Simulation summary

Crystal	Space group	Theory	Result
orthorhombic VZnMg<sub>14</sub>O<sub>16</sub>	Pmmm, orthorhombic	r²SCAN+U	elastic constant (C44) 144 GPa; elastic constant (C55) 144 GPa; elastic constant (C66) 144 GPa
rhombohedral IrBiF<sub>6</sub>	R-3, rhombohedral	MACE-MPA-0 (machine-learned potential)	volume 16.2 Å³ per atom